Computed values

| compound | space group | theory | remark | result |
|---|---|---|---|---|
| Ag2MnGaSe4 | Ama2, orthorhombic | GGA-PBEsol | another spin order may be lower | magnetic moment per formula unit 4.23 μB |
| HfVS4 | P-3m1, trigonal | GGA-PBEsol | another spin order may be lower | total spin moment per formula unit 1.01 μB |
| Cs3SbF6 | Fm-3m, cubic | GGA-PBE | - | total magnetic moment 0.00 μB per formula unit |
| BaMgMnO4 | I4mm, tetragonal | GGA-PBEsol | doubtful: it relaxed to a cell whose proportions differ from the given one's by over 8% | magnetic moment 0.00 μB per formula unit |
| LiMn2P2 | I4/mmm, tetragonal | GGA-PBEsol | - | total spin moment 3.0 μB/formula unit |
| CoZnGa2 | P4_2/mnm, tetragonal | r²SCAN | - | total spin moment per formula unit 0.00 μB |
| Y2Mo3N6 | P6_3/mcm, hexagonal | r²SCAN | - | total magnetic moment per formula unit 0.00 μB |
| Na3TmHg2Pb2 | Pn-3m, cubic | r²SCAN | 4f moments left out | net magnetisation per formula unit 0.00 μB |
| CaMgTl2 | Fm-3m, cubic | r²SCAN | - | magnetic moment 0.00 μB per formula unit |
| Ti3Ta2Al15 | Fmmm, orthorhombic | GGA-PBE | - | magnetic moment 0.00 μB/formula unit |
| GaTiF6 | P-1, triclinic | r2SCAN+U | - | total spin moment 1.00 μB/formula unit |
| Bi2MoO6 | Aea2, orthorhombic | r²SCAN | - | net magnetic moment 0.00 μB per formula unit |
| Nb2HSe4 | P-6m2, hexagonal | r²SCAN | - | net moment 0.93 μB/formula unit |
| RbIr2B2 | I4/mmm, tetragonal | r²SCAN | - | magnetic moment 0.00 μB/formula unit |
| Cu8Cd15BeIn8S32 | P-4 | r2SCANh | - | total magnetic moment 0.00 μB/formula unit |
| PuB2C | R-3m, rhombohedral | r²SCAN | the magnetic order is undecided | magnetic moment per formula unit 1.73 μB |